DFT results

Sb5Se8 (F-43m) by r²SCAN+rVV10 -> conventional cell volume (Z = 4) 1615 Å³
IrPt4Al5 (P4/mmm) by BLYP -> volume of the conventional unit cell (10 atoms) 152.7 Å³
ScAu2 (I4/mmm) by PBEsol -> unit cell volume (6 atoms) 107.0 Å³
La2NP (R-3m) by vdW-DF2 -> volume of the conventional unit cell (hexagonal axes) 294.2 Å³, number of atoms in the cell 12
lutetium sesquiselenide (Lu2Se3) (C2/c) by r²SCAN+SOC -> unit cell volume 537.5 Å³, number of formula units Z 4
Al3AsSb2 (I-4m2) by PET-MAD-S 1.6 (machine-learned potential) -> unit-cell volume (Z = 2) 326.9 Å³
Cu2Br3Cl (Pm) by BEEF-vdW (remark: doubtful: it relaxed to a cell whose proportions differ from the given one's by over 8%) -> unit cell volume 172.3 Å³, number of formula units Z 1
Ba2CeMnO5 (Cmc21) by r²SCAN+U -> conventional cell volume 598.0 Å³, number of formula units Z 4, volume per atom 16.61 Å³
RbNaCa2AsSb (P4mm) by r2SCAN -> cell volume 214.0 Å³, number of formula units Z 1
Ga2B2P3Sb (R3m) by PET-MAD-S 1.6 (machine-learned potential) -> volume of the conventional unit cell (hexagonal axes) 418.7 Å³, number of formula units Z 3, volume per atom 17.45 Å³
Nb3Ga4 (Immm) by PBEsol -> cell volume 224.9 Å³, number of formula units Z 2
MgMnSn2O6 (R3) by PBEsol -> unit cell volume (hexagonal axes) 349.1 Å³, number of atoms in the cell 30, volume per atom 11.64 Å³
La2NiCu3 (Pmm2) by r2SCAN -> volume of the unit cell (Z = 1) 121.3 Å³
CoPt3O6 (Cmmm) by r²SCAN+U+rVV10 -> cell volume (20 atoms) 221.4 Å³
3C-carborundum (F-43m) by PBE -> volume of the conventional unit cell 84.40 Å³, number of formula units Z 4, volume per atom 10.55 Å³
CsRbAgAuCl6 (F-43m) by TPSS -> conventional cell volume 1104 Å³, number of atoms in the cell 40
TaMoW8 (P-1) by r²SCAN+SOC -> cell volume (10 atoms) 160.6 Å³, volume per atom 16.06 Å³
ZrSc7Sb4 (I-42m) by PET-OMat-S (machine-learned potential) -> unit cell volume 563.7 Å³, number of formula units Z 2, volume per atom 23.49 Å³
LiRbS (P42/mmc) by HSE06 -> unit-cell volume (6 atoms) 181.9 Å³, volume per atom 30.32 Å³
FeO (C2/m) by r²SCAN+U -> volume of the conventional unit cell 40.84 Å³, number of formula units Z 2
Ag2AuIn4 (C2/m) by r2SCAN -> volume of the conventional unit cell 322.9 Å³, number of atoms in the cell 14
Zr2Ge (I4/mcm) by r²SCAN+SOC -> cell volume (Z = 4) 240.4 Å³
Fe2O3·2H2O (C2) by r²SCAN+U+rVV10 -> cell volume (22 atoms) 231.9 Å³, volume per atom 10.54 Å³
Hg4S2SeTe (R3m) by r2SCAN -> volume of the conventional unit cell (hexagonal axes) 699.5 Å³, number of formula units Z 3